First-principles data

According to r2SCAN+rVV10, tetragonal Cl$_{5}$Cs$_{2}$FTc (No. 107) has a magnetic moment of 0.00 μB/formula unit.